Fe2GeO5(001) surface in No. 10 by r²SCAN (remark: may be polar) => surface energy 0.97 J/m2
MgB12H9(20-1) surface in No. 12 by r²SCAN => surface energy 0.79 J/m2
Er2Os(100) surface in No. 62 by r²SCAN => surface energy 1.15 J/m2
MgYRh(10-10) surface in No. 189, thickness t = 18.8 Å by optB88-vdW (remark: doubtful: it includes the strain energy of another functional's geometry) => surface energy 1.26 J/m2
Pd4Sn in R-3m, (0001) surface by r²SCAN => surface energy 1.21 J/m2
BaBi2O6 in P-31m, (10-11) surface, 14.8 Å film by GGA-PBEsol => surface energy 0.66 J/m2
BaIn2BiSb(01-15) surface in No. 166 by r2SCAN+rVV10 => surface energy 0.50 J/m2
NbPt2Pd6(001) surface in No. 12, thickness t = 5.9 Å by HSE (remark: doubtful: it includes the strain energy of another functional's geometry) => surface energy 1.45 J/m2
ordered PdIn0.75Al0.25(110) surface in No. 123, thickness t = 11.1 Å by HSE12 (remark: doubtful: it includes the strain energy of another functional's geometry) => surface energy 1.01 J/m2
Mn4Co5Ga(102) surface in No. 123 by r²SCAN => surface energy 2.18 J/m2
Y2Ni(10-11) surface in No. 156, NM calculation by GGA-PBEsol (remark: perhaps lowered by a distortion) => surface energy 1.08 J/m2
MoRu3(001) surface in No. 59, terminated by 2 Ru over MoRu by r²SCAN => surface energy 2.70 J/m2